DFT results

Ge2TeS2 in Cc | PET-MAD-S 1.6 (machine-learned potential) | cell volume (20 atoms): 710.6 Å³ | volume per atom: 35.53 Å³
Cd2Hg2ZnS5 in Imm2, no. 44 | DFT (LDA) | cell volume (20 atoms): 465.5 Å³ | volume per atom: 23.28 Å³
K4HgP2 in R-3m, no. 166 | DFT-r2SCAN | cell volume (hexagonal axes, 21 atoms): 751.2 Å³
LaRuB4 in Cmmm, no. 65 | DFT-r2SCAN | cell volume: 267.6 Å³ | number of atoms in the cell: 24 | volume per atom: 11.15 Å³
lanthanum oxide bromide (LaOBr) in P213, no. 198 | HSEsol | cell volume (Z = 4): 263.9 Å³
Ni2GeAs in P-6m2, no. 187 | DFT-r2SCAN | cell volume (4 atoms): 55.48 Å³ | volume per atom: 13.87 Å³
CaPtCuZn4 in Cmmm, no. 65 | DFT-r2SCAN | cell volume (28 atoms): 458.9 Å³
RbTl3O5 in Pnma, no. 62 | r²SCANh | cell volume: 600.5 Å³ | number of atoms in the cell: 36
FeCoGa2 in P4/mmm, no. 123 | DFT-r2SCAN | cell volume: 48.24 Å³ | number of formula units Z: 1
BaLaBiH8 in C2 | MACE-MPA-0 (machine-learned potential) | cell volume (Z = 2): 317.0 Å³
LiAuCl2 in R-3m | HSE06+D3 | cell volume (hexagonal axes, Z = 3): 243.7 Å³
rock-salt scandium monoarsenide in Fm-3m, no. 225 | SCAN | cell volume: 163.5 Å³ | number of atoms in the cell: 8
strontium zirconium oxide (SrZrO3) in R3c, no. 161 | DFT (LDA) | cell volume (hexagonal axes): 401.3 Å³ | number of atoms in the cell: 30 | volume per atom: 13.38 Å³
W3MoS8 in Imm2 | GFN1-xTB (tight binding) | cell volume: 411.8 Å³ | number of formula units Z: 2
Y4Fe3IrSi4 in P-4m2, no. 115 | DFT-r2SCAN | cell volume (12 atoms): 219.5 Å³ | volume per atom: 18.29 Å³
Mo2ReIr2B3 in R3m, no. 160 | DFT-r2SCAN | cell volume (hexagonal axes): 295.7 Å³ | number of atoms in the cell: 24
Ba3Zn2P4 in C2/m, no. 12 | DFT-HSE06 | cell volume (18 atoms): 466.0 Å³
cadmium tin diphosphide chalcopyrite | SevenNet-l3i5 (machine-learned potential) | cell volume (Z = 4): 420.1 Å³ | volume per atom: 26.25 Å³
Mo4GaGeC2 in P-6m2, no. 187 | PET-MAD-S 1.6 (machine-learned potential) | cell volume (Z = 1): 106.6 Å³
FrAm(SeO4)2 in P-1, no. 2 | DFT-r2SCAN | cell volume (Z = 1): 244.1 Å³ | volume per atom: 20.34 Å³
SnFI in Pnma, no. 62 | r²SCAN+rVV10 (remark: doubtful: it relaxed to a cell whose proportions differ from the given one's by over 8%) | cell volume (Z = 4): 322.5 Å³
Ti5TaIn4 in P4/mmm, no. 123 | PET-OMat-S (machine-learned potential) | cell volume: 190.4 Å³ | number of formula units Z: 1
B2 nickel monoaluminide in Pm-3m, no. 221 | MACE-MPA-0 (machine-learned potential) | cell volume: 24.00 Å³ | number of atoms in the cell: 2
Ga5AlN6 in R3, no. 146 | DFT-r2SCAN | cell volume (hexagonal axes): 403.5 Å³ | number of atoms in the cell: 36